Computed values

Cr5Al (Cmmm) / DFT-r2SCAN / electrons per atom (filled shells, Cr 3d) 5.1 / band centre from the Fermi level (filled shells, Cr 3d) -2.47 eV / electrons per atom (filled shells, Al 3p) 2.5 / band centre from the Fermi level (filled shells, Al 3p) -3.44 eV
α-CaF2(111) on palmierite-type Ba3P2O8(0001) / r²SCAN+rVV10 with HSE06 band edges / valence offset (film less substrate) -4.29 eV / conduction offset (film less substrate) -1.85 eV
orthorhombic PtSi(011)/tetragonal K2HgO2(110) / r²SCAN+rVV10 / shortest distance across 1.59 Å / interface dipole 2.52 eV
ordered HfTa0.5Nb0.5Ge (Immm) / SevenNet-l3i5 (machine-learned potential) / volume 18.3 Å³/atom